{"formula": "CaSi(BO3)2", "sg": "R-3", "case": "N_{O}", "xc": "r2SCAN with HSE06 band edges", "no. of unpaired electrons for defect charge +1": 2, "no. of unpaired electrons for defect charge 0": 1, "no. of unpaired electrons for defect charge -1": 0.00}
{"formula": "HgCd2Te3", "sg": "Cmc21", "case": "mobile holes (h⁺)", "xc": "r2SCAN + spin-orbit coupling", "remark": "The undoped crystal's own electrons and holes change the coefficient by 10 μV/K or more up to 10¹⁸ per cm³ at 600 K and up to 10¹⁹ at 900 K, and the second set's often at heavier doping and lower temperature too. Those values, of which some even have their sign reversed, hang on the gap, and on giving electrons and holes the same relaxation time. r2SCAN usually makes a gap too narrow. HSE06 gives these bands a gap of 0.76 eV", "thermopower at 900 K for a doping level of 1e+18 cm⁻³ [uV/K]": -89, "thermopower at 900 K for a doping level of 1e+19 cm⁻³ [uV/K]": 369, "thermopower at 900 K for a doping level of 1e+20 cm⁻³ [uV/K]": 226, "thermopower at 900 K for a doping level of 1e+21 cm⁻³ [uV/K]": 78}
{"formula": "B2NP", "sg": "P-4m2", "case": "at 2 GPa", "xc": "DD-RSH-CAM", "calculated E_g [eV]": 2.15}
{"formula": "Li14P2N6O3", "sg": "P-3", "case": "+1.2% biaxial strain in the (0001) plane", "xc": "TPSS", "calculated minimum direct band gap [eV]": 4.122}
{"formula": "Pd2CuSn", "sg": "Pmmn", "xc": "LDA", "density of states N(E) averaged over approximately E_F ± 0.2 eV [states/eV per atom]": 0.405}
{"formula": "BaCaMg2Si2", "sg": "P-3m1", "case": "at 300 K", "xc": "r2SCAN", "median mean free path of heat carriers [nm]": 13, "median speed of heat-carrying phonons [km s⁻¹]": 2.7, "median heat-carrier lifetime [ps]": 5.7}
{"formula": "Mn2PdAu9", "sg": "P4/mmm", "xc": "r2SCAN + spin-orbit coupling", "m_L(Pd) with spins along the c direction [μB]": 0.010, "orbital magnetic moment of palladium with spins along the a axis [μB]": 0.012}
{"formula": "RbCo(SeO4)2", "sg": "P-1", "xc": "r2SCAN+U shifted to the HSE06 gap", "direct absorption edge (α = 1 μm⁻¹) [eV]": 2.95, "calculated offset of the absorption onset above the band gap [eV]": 0.13, "direct absorption edge (α = 10 μm⁻¹) [eV]": 3.24, "linear absorption coefficient (direct transitions, 589 nm) [per μm]": 0.00, "maximum theoretical PV efficiency for a 0.5-micrometer-thick absorber (direct absorption only) [%]": 5.0}
{"formula": "La3Ru3Al", "sg": "Cmcm", "xc": "r2SCAN", "real part ε_1 of the complex permittivity for 633 nm light": 2.3, "imaginary dielectric function ε_2(633 nm)": 28}
{"formula": "K2CaThS4", "sg": "P2/m", "xc": "r2SCAN+rVV10", "splitting of the top two valence bands [eV]": 0.00}
{"formula": "BaCa2MnCl8", "sg": "P2/m", "xc": "r2SCAN+U+rVV10", "mean atomic volume [Å³ per atom]": 28.1}
{"formula": "non-crystalline Sn5Ge26Se69", "xc": "r2SCAN+rVV10", "remark": "a learned potential made the glass", "constant-volume specific heat (harmonic approximation, 100 K) [J g⁻¹ K⁻¹]": 0.213, "constant-volume specific heat (harmonic approximation, 150 K) [J g⁻¹ K⁻¹]": 0.256, "constant-volume specific heat (harmonic approximation, 200 K) [J g⁻¹ K⁻¹]": 0.278, "constant-volume specific heat (harmonic approximation, 250 K) [J g⁻¹ K⁻¹]": 0.290, "constant-volume specific heat (harmonic approximation, 300 K) [J g⁻¹ K⁻¹]": 0.297, "constant-volume specific heat (harmonic approximation, 400 K) [J g⁻¹ K⁻¹]": 0.304}
{"formula": "Ga2SbAs3", "sg": "Cmc21", "xc": "r2SCAN+rVV10", "mean atomic volume [Å³ per atom]": 25.3}
{"formula": "LuGaTe3", "sg": "Cmc21", "xc": "BEEF-vdW", "electron band mass [mₑ]": 0.30}
{"formula": "PbCoPaO5", "sg": "C2/c", "xc": "r2SCAN+U", "electron band mass [mₑ]": 40.00}
{"formula": "Na2O2", "sg": "P-62m", "xc": "r2SCAN", "elastic stiffness constant C11 [GPa]": 109, "elastic stiffness constant C12 [GPa]": 38.2, "elastic stiffness constant C13 [GPa]": 27.1, "elastic stiffness constant C33 [GPa]": 114, "elastic stiffness constant C44 [GPa]": 30.9}
{"formula": "beta-MoSi2", "case": "(10-10) slab, outermost layer half a plane of Mo, subsurface 2 Si", "xc": "r2SCAN", "surface energy per unit area [J/m2]": 2.41}
{"formula": "TaPt3 on AlN(0001)", "xc": "r2SCAN with HSE06 band edges", "remark": "this method failed its lab check", "Schottky barrier Φ_n [eV]": 3.13, "Schottky barrier Φ_p [eV]": 2.48}
{"formula": "CaCo2Ge2", "sg": "I4/mmm", "xc": "r2SCAN", "net magnetization [μB per atom]": 0.00}
{"formula": "RhAuSn4", "sg": "Pbam", "xc": "r2SCAN", "V_zz(Rh) [×10²¹ V/m²]": -6.07, "asymmetry parameter of the electric field gradient at Rh": 0.44}
{"formula": "Cu2In4SbPS4", "sg": "C222", "xc": "PET-OMat-S (machine-learned potential)", "lowest optical phonon frequency at Γ (imaginary shown as negative) [cm-1]": 41.02}
{"formula": "Mg3CrHf2N6", "sg": "C2/m", "xc": "r2SCAN", "distance between the nearest chromium and nitrogen atoms [Å]": 2.10, "distance between the nearest hafnium and nitrogen atoms [Å]": 2.13, "distance between the nearest magnesium and nitrogen atoms [Å]": 2.16}
{"formula": "Sc3GaAl2N6", "sg": "P3m1", "case": "O_{N} (site 6 of 6), 1 in 18", "xc": "r2SCAN", "calculated widest band gap in the vicinity of the Fermi level [eV]": 2.820, "calculated HOMO-LUMO gap [eV]": 0.000}
{"formula": "Sc4Pd5Au", "sg": "C2/m", "xc": "r2SCAN", "unscreened Drude plasma frequency ħω_p [eV]": 4.14, "smallest principal Drude plasma energy ħω_p [eV]": 3.57, "energy of the lowest plasmon mode [eV]": 10.66, "negative of the ratio of the real to the imaginary part of the permittivity at 633 nm": 0.11, "solar absorptance α_s (opaque) [%]": 42, "visible light transmittance of a 10 nm film [%]": 37}
{"formula": "Ba4PtTi2O10", "sg": "Cmce", "case": "interstitial H, in the growth that favours it most", "xc": "r2SCAN with HSE06 band edges", "formation energy with the Fermi level at midgap [eV]": 0.91}
{"formula": "BiTeI", "sg": "P3m1", "xc": "r2SCAN+rVV10", "maximum phonon wavenumber [cm-1]": 157, "frequency of the highest longitudinal optical (LO) mode at the Γ point [cm-1]": 156, "phonon band centre [cm-1]": 80, "Debye temperature θ_D from the average phonon frequency [K]": 154, "width of the largest phonon bandgap [cm-1]": 0, "phonon zero-point energy E_ZP [meV per atom]": 14.9}
{"formula": "AlTaO4", "sg": "Pbcn", "xc": "r2SCANh", "remark": "without LO-TO splitting", "highest Γ-point phonon frequency [cm-1]": 883}
{"formula": "Tl2U3WO12", "sg": "P-1", "xc": "r2SCAN+U", "formation energy relative to the convex hull [meV per atom]": 49, "ρ_calc [g/cm³]": 7.35}
{"formula": "1T'-TaTe2", "sg": "C2/m", "xc": "r2SCAN+rVV10", "sliding barrier ΔE_slide [meV/Å^2]": 3.79, "interlayer slip barrier (harder-to-shear interface if there are two) [meV/Å^2]": 3.79}
{"formula": "Rb2GeO2S", "sg": "P-1", "xc": "r2SCAN", "average volume of rubidium atoms by Bader partitioning [Å^3]": 27.8, "average volume of germanium atoms by Bader partitioning [Å^3]": 9.9, "average volume of oxygen atoms by Bader partitioning [Å^3]": 18.5, "average volume of sulfur atoms by Bader partitioning [Å^3]": 38.4}
{"formula": "Li2V(AsO4)(CO3)", "sg": "P21/m", "xc": "r2SCAN", "net magnetization [μB per atom]": 0.00}
{"formula": "Li4HgSb2", "sg": "R-3m", "xc": "PET-OMAD-S+D3(BJ) (machine-learned potential)", "remark": "without LO-TO splitting", "highest Γ-point phonon frequency [cm-1]": 355}